* MgCoGe (space group P4/nmm), (001) biaxial strain, ε = +1.5%: DFT (LDA) calculated band gap 0.00 eV
* Nb₂Se(001) slab (space group P4/nmm): DFT (r2SCAN) surface energy per unit area 0.08 J m-2
* Y₂PdCuAl₄ (space group Amm2): DFT (r2SCAN) elastic shear modulus 58.7 GPa, modulus of elasticity in tension 146 GPa, negative ratio of transverse to axial strain 0.24, mass per unit volume 5.11 g cm⁻³, bulk modulus (K) 91.7 GPa, elastic anisotropy index Aᵁ 0.79
* I-42m V3S(101) on P42/mnm TiO2(101): r2SCAN+rVV10 (remark: this method failed a lab check: work of separation) work of separation 2.61 J m-2
* Magnéli phase V₄O₇: r2SCAN+U VB effective density of states at room temperature 7.1e+19 cm^-3, spacing between the uppermost valence band and the next one of like spin 0.15 eV, ΔE to VB top of opposite spin 2.29 eV
* K₃B₅O₈(OH)₂ (space group C2): r2SCANh volume per atom 11.7 Å3/atom
* NdCuW2O8 (space group P-1): DFT (r2SCAN) single-crystal elastic constant C44 52.4 GPa, single-crystal elastic constant C55 51.8 GPa, single-crystal elastic constant C66 44.3 GPa, single-crystal elastic constant C14 9.6 GPa, single-crystal elastic constant C15 21.1 GPa, single-crystal elastic constant C16 -2.9 GPa
* CaLa2S4 (space group I-42d): DFT (r2SCAN) bulk modulus K 67 GPa
* Rb₂NaUI₆ (space group P2₁/c): r2SCAN+U saturation magnetisation μ_0M_s 0.077 T
* VNiP (space group Pnma): DFT (r2SCAN) average Bader volume of V 9.6 Å3, average Bader volume of Ni 10.6 Å3, average Bader volume of P 14.8 Å3
* RaPtAsO₆ (space group P312): DFT (r2SCAN) Pt spin moment magnitude (with SOC) 0.28 μ_B, total spin magnetic moment with spin-orbit coupling 0.94 μB per formula unit
* C₆H₈K₂O₈ (space group P2₁/c): r2SCAN+rVV10 single-crystal elastic constant C46 -1.3 GPa
* SrBiTaO₆ (space group P-31c): DFT (r2SCAN) Bi quadrupolar coupling constant CQ (absolute value) 78.1 MHz, highest nuclear quadrupole resonance frequency of bismuth 13.0 MHz, Ta-site Vzz 6.10 ×10²¹ V/m², EFG asymmetry (Ta) 0.00, Ta quadrupolar coupling constant CQ (absolute value) 467 MHz, highest nuclear quadrupole resonance frequency of tantalum 100 MHz
* C16H12K2O6 (space group P21/c), Cl on O's site, site 4e at 0.08 0.66 0.32, in equilibrium with the phases into which the crystal would decompose: r2SCAN+rVV10 with HSE06 band edges midgap formation energy 2.81 eV
* Ca₃Cu₂O₅(010) slab (space group Immm), film thickness 3.8 Å: optPBE-vdW work function 4.38 eV
* ordered YSi₁.₅Ge₁.₅ (space group Amm2), (1,1) superlattice: HISS calculated band gap 0.00 eV
* ordered HfPt₆Al₀.₅Ga₀.₅ (space group I4/mmm): LDA (VWN) average DOS within approximately ±0.4 eV of the Fermi level 0.484 states/eV per atom
* ordered Mg₀.₂₅Zn₀.₇₅Al₃ (space group P4/mmm): DFT (r2SCAN) bulk modulus K 85 GPa
* Y₂ZnSn (space group P2₁/m): DFT (r2SCAN) average Bader volume of Y 18.5 Å3, average Bader volume of Zn 28.5 Å3, average Bader volume of Sn 37.6 Å3
* LaGaSe₂ (space group Pm), for T = 300 K: r2SCAN+rVV10 a-axis lattice thermal conductivity 3.5 W m-1 K-1, phonon thermal conductivity along b 3.4 W m-1 K-1, lattice thermal conductivity along the c axis 4.0 W m-1 K-1
* CeY₃N₄ (space group Cmmm): DFT (r2SCAN) cerium 5d occupation number per atom 1.7, cerium 5d band centre (filled states only, Fermi level at zero) -3.29 eV, cerium 4f occupation number per atom 1.0, cerium 4f band centre (filled states only, Fermi level at zero) -1.19 eV, yttrium 4d occupation number per atom 1.4, yttrium 4d band centre (filled states only, Fermi level at zero) -3.05 eV
* YMgPt (space group P-62m): DFT (r2SCAN) elastic shear modulus 26.3 GPa, modulus of elasticity in tension 71.9 GPa, negative ratio of transverse to axial strain 0.37, mass per unit volume 8.04 g cm⁻³, bulk modulus (K) 91.2 GPa, elastic anisotropy index Aᵁ 0.08
* NaLaTeS (space group R-3m): r2SCAN+rVV10 ΔE(VB1–VB2) 0.03 eV
* TmRhIn (space group P-62m): DFT (r2SCAN) In-site Vzz -3.07 ×10²¹ V/m², EFG asymmetry (In) 0.17, In quadrupolar coupling constant CQ (absolute value) 57.3 MHz, highest nuclear quadrupole resonance frequency of indium 9.52 MHz
* AlPSe₂S₂ (space group P1): r2SCAN+rVV10 E_above_hull 13 meV per atom, atomization energy per atom 3.71 eV/atom, mass per unit volume 3.23 g cm⁻³
* cubic RuAl (110) on an orthorhombic In₄Te₃ (010) substrate: r2SCAN+rVV10 (remark: this method failed a lab check: work of separation) work of separation 1.12 J m-2
* C5H6BiCl4N (space group Cc), electrons: r2SCAN+SOC Seebeck coefficient α for a doping density of 1e+18/cm³ at 600 K -682 μV/K, Seebeck coefficient α for a doping density of 1e+19/cm³ at 600 K -484 μV/K, Seebeck coefficient α for a doping density of 1e+20/cm³ at 600 K -287 μV/K, Seebeck coefficient α for a doping density of 1e+21/cm³ at 600 K -95 μV/K
* Na₂HgIn₂Br₆ (space group C2/m): r2SCAN+rVV10 volume per atom 33.0 Å3/atom
* CmH2At (space group R-3m): r2SCAN+rVV10 mn* parallel to the (001) plane 2.2 m₀, c-axis electron effective mass 9.5 m₀
* MnRhTeO₆ (space group P-31c): r2SCAN+U formation energy from the elements -1.34 eV/atom
* Zn₃SSe₂ (space group I-4m2), (001) biaxial strain, ε = +1.6%: B3LYP calculated minimum direct band gap 2.797 eV
* Ag₂MgSnS₄ (space group I-4): r2SCAN+SOC (remark: The undoped crystal's own electrons and holes change the coefficient by 10 μV/K or more up to 10¹⁸ per cm³ at 900 K, and the second set's often at heavier doping and lower temperature too. Those values hang on the gap, and on giving electrons and holes the same relaxation time. r2SCAN usually makes a gap too narrow. HSE06 gives these bands a gap of 1.94 eV) intrinsic Seebeck coefficient at 900 K with DOS scattering -682 μV/K